LDA gives 1T-SiTe2 (P-3m1) a theoretical energy gap of 0.00 eV.
PBEsol predicts that orthorhombic AuPd2Zr2(001) (Cmcm, no. 63) (7.3 Å film) has a theoretical energy gap of 0.00 eV.
HSE06 predicts that monoclinic CdAg2GeTe4 (Pc, no. 7) has a theoretical energy gap of 0.97 eV.
r2SCAN+rVV10 predicts that orthorhombic PbFr2Te2 (Ibam, no. 72) has a theoretical energy gap of 1.79 eV.
HISS+SOC gives In4Al2As3Bi3 (P3m1) (on the lattice of In4Al2As3Sb3) a theoretical energy gap of 0.16 eV.
HISS predicts that a slab model of the (001) surface of Ru6Mo (about 12 Å thick ({210} on the underlying cubic axes), with Ni for the outermost Ru) has a theoretical energy gap of 0.00 eV.
HSE06 predicts that orthorhombic BiAs3 (Pmm2, no. 25) has a theoretical energy gap of 0.00 eV.
r2SCAN+SOC gives Ti4Ir3 (R-3) a theoretical energy gap of 0.00 eV.